Calculated properties

r²SCAN predicts that Pd<sub>6</sub>CuZn<sub>5</sub> (Cmmm) has a cell volume V (Z = 2) of 331.0 Å³ and a volume per atom of 13.79 Å³.
PET-OMat-S (machine-learned potential) gives FePd<sub>6</sub>Mn (P4/mmm) a unit cell volume of 119.0 Å³ and a number of atoms in the cell of 8.
r²SCAN gives La36CrW5O72 (P-1) a volume of the conventional unit cell (Z = 1) of 1821 Å³.
MS1 predicts that TiCu<sub>2</sub>Pd (P4/mmm) has a cell volume V of 54.48 Å³ and a number of formula units Z of 1.